Q: What does SevenNet-l3i5 (machine-learned potential) give for rhombohedral SmOF?
A: The volume of the conventional unit cell (hexagonal axes) is 262.1 Å³, the number of formula units Z is 6 and the volume per atom is 14.56 Å³.